{"compound": "HfO₄Zr", "space_group": "P4/nbm", "method": "DFT (r2SCAN)", "cell volume V (12 atoms) [Å³]": 132.7, "volume per atom [Å³]": 11.06}